First-principles data

## VAs2O6 (P-31m)
r2SCAN+U results
magnetization M: 0.00 μ_B/atom